Simulation summary

1. monoclinic barium yttrium tantalate in C2/m: HSE06 unit-cell volume 300.0 Å³, number of formula units Z 2, volume per atom 15.00 Å³
2. rhombohedral Co3Fe4 in R-3m: r2SCAN+rVV10 conventional cell volume (hexagonal axes, Z = 3) 237.6 Å³
3. HfPt3SSe7 in Pm: r2SCAN+D3(BJ)-ATM (remark: doubtful: it relaxed to a cell whose proportions differ from the given one's by over 8%) unit cell volume 272.2 Å³, number of atoms in the cell 12
4. orthorhombic In2Ba5I2 in Cmce: r2SCAN+rVV10 cell volume V (Z = 4) 1574 Å³
5. Y2GeSbS2 in P-4m2: PBEsol unit cell volume (6 atoms) 128.3 Å³, volume per atom 21.38 Å³
6. orthorhombic InMg5 in Amm2: BLYP unit-cell volume (Z = 2) 286.4 Å³
7. InGaO3 in R32: PBE conventional cell volume (hexagonal axes, 30 atoms) 349.4 Å³
8. rhombohedral AlAuO2 in R-3m: PBE+D3 cell volume V (hexagonal axes, 12 atoms) 132.8 Å³
9. trigonal Ru3Mo in P3m1: PBE unit cell volume 228.6 Å³, number of formula units Z 4, volume per atom 14.29 Å³
10. β-carborundum: Tersoff (force field) volume of the unit cell (Z = 4) 82.84 Å³, volume per atom 10.36 Å³
11. Nb13Pt3 in Amm2: r2SCAN unit cell volume (32 atoms) 557.8 Å³
12. hexagonal Nb3Te4 in P63/m: PET-OMAD-S (machine-learned potential) unit cell volume 354.5 Å³, number of formula units Z 2
13. Ge2C in P3m1: revPBE cell volume 95.17 Å³, number of formula units Z 2, volume per atom 15.86 Å³
14. CS2 in Pbcn: HSE06+D3 cell volume V (Z = 4) 363.8 Å³
15. hexagonal Al3CrLu2 in P63/mmc: PBE unit cell volume 229.7 Å³, number of formula units Z 2
16. cubic Cr2CuSe4 in Fd-3m: PET-OMat-S (machine-learned potential) unit-cell volume (Z = 8) 1123 Å³